Simulation summary

Task: estimate the rVV10 result for GeIn2Te4 (R3m).
Answer: unit cell volume (hexagonal axes) 663.3 Å³ and number of formula units Z 3

Q: What does DFT (PBEsol) give for YTiTa2O8 (#3)?
A: The unit cell volume is 143.1 Å³, the number of formula units Z is 1 and the volume per atom is 11.92 Å³.

Q: What does DFT (PBEsol) give for LaTe2 (#28)?
A: The unit cell volume is 369.2 Å³, the number of atoms in the cell is 12 and the volume per atom is 30.76 Å³.

Task: estimate the PET-OMat-S (machine-learned potential) result for FeCoPt3Ni3 (Pmm2).
Answer: unit cell volume 103.4 Å³ and number of atoms in the cell 8

Task: estimate the r2SCAN meta-GGA result for AgBiAsI (R3m).
Answer: unit cell volume (hexagonal axes) 347.6 Å³ and number of atoms in the cell 12

Task: estimate the r2SCAN meta-GGA result for LaAg2Si2 (#139).
Answer: unit cell volume (10 atoms) 198.1 Å³

Task: estimate the r2SCAN+rVV10 result for C2H8Co3O10S2 (#14).
Answer: unit cell volume 457.5 Å³, number of formula units Z 2 and volume per atom 9.150 Å³

Task: estimate the r2SCAN+U result for K2Fe(SO4)F2 (#11).
Answer: unit cell volume 305.0 Å³ and number of formula units Z 2

Task: estimate the Tersoff (force field) result for Si3Ge5 (#38).
Answer: unit cell volume 368.0 Å³ and number of atoms in the cell 16

Q: What does r2SCAN meta-GGA give for ScMgNi4 (F-43m)?
A: The unit cell volume (Z = 4) is 313.0 Å³.

Q: What does r2SCAN+SOC give for Ta6Nb (#148)?
A: The unit cell volume (hexagonal axes, 21 atoms) is 378.6 Å³ and the volume per atom is 18.03 Å³.

Q: What does r2SCAN meta-GGA give for BaSr2Sb2O8 (R-3m)?
A: The unit cell volume (hexagonal axes, Z = 3) is 631.8 Å³.

Task: estimate the PET-OMat-S (machine-learned potential) result for MnCo (#65) (remark: not the ground state).
Answer: unit cell volume (Z = 6) 130.1 Å³ and volume per atom 10.84 Å³

Task: estimate the HSE06 hybrid DFT result for Zr6In2N (#225).
Answer: unit cell volume 725.8 Å³ and number of atoms in the cell 36

Q: What does r2SCAN meta-GGA give for MgTaIr2 (#123)?
A: The unit cell volume is 62.44 Å³ and the number of formula units Z is 1.

Q: What does r2SCAN meta-GGA give for Co16BeAl15 (Cmmm)?
A: The unit cell volume (64 atoms) is 717.4 Å³.

Q: What does PET-OMAD-S (machine-learned potential) give for BaGaSiH (#8)?
A: The unit cell volume (8 atoms) is 160.0 Å³.

Q: What does HSE06 hybrid DFT give for LiCrTcO4 (#36)?
A: The unit cell volume (56 atoms) is 555.5 Å³ and the volume per atom is 9.920 Å³.

Task: estimate the DFT (PBEsol) result for RuIr8 (#139).
Answer: unit cell volume (18 atoms) 251.9 Å³ and volume per atom 13.99 Å³

Q: What does r2SCANh give for MnF3 (#12)?
A: The unit cell volume is 189.6 Å³ and the number of formula units Z is 4.

Q: What does HSE06 hybrid DFT give for Ta2TiIr (#225)?
A: The unit cell volume (16 atoms) is 257.2 Å³ and the volume per atom is 16.08 Å³.

Task: estimate the r2SCAN meta-GGA result for HfZrAl4 (F-43m).
Answer: unit cell volume 415.1 Å³ and number of atoms in the cell 24

Q: What does PET-OMat-S (machine-learned potential) give for Ru5Ni (#187)?
A: The unit cell volume is 80.26 Å³ and the number of atoms in the cell is 6.

Q: What does MACE-MPA-0 (machine-learned potential) give for BaAl2PtAu (#107)?
A: The unit cell volume (10 atoms) is 232.0 Å³.

Task: estimate the PBEsol+U result for ZnPtF6 (#148).
Answer: unit cell volume (hexagonal axes, Z = 3) 286.1 Å³

Task: estimate the PET-OMat-S (machine-learned potential) result for Pb2Al (#139).
Answer: unit cell volume 167.4 Å³ and number of formula units Z 2

Q: What does PET-OMat-S+D3(BJ) (machine-learned potential) give for NpBr3 (P63/m)?
A: The unit cell volume (Z = 2) is 230.8 Å³.

Task: estimate the PET-OMAD-S (machine-learned potential) result for Ga2AlAsSeS2 (#8).
Answer: unit cell volume (Z = 2) 316.2 Å³

Task: estimate the r2SCAN meta-GGA result for WRuSi (#62).
Answer: unit cell volume (12 atoms) 166.3 Å³ and volume per atom 13.86 Å³

Task: estimate the MACE-MPA-0+D3(BJ) (machine-learned potential) result for KNbS2 (P-6m2).
Answer: unit cell volume (Z = 1) 78.68 Å³

Q: What does RPBE give for CsCl-type NiGa?
A: The unit cell volume is 25.62 Å³, the number of formula units Z is 1 and the volume per atom is 12.81 Å³.

Q: What does r2SCAN meta-GGA give for La2ScAlO6 (#123)?
A: The unit cell volume is 121.1 Å³ and the number of formula units Z is 1.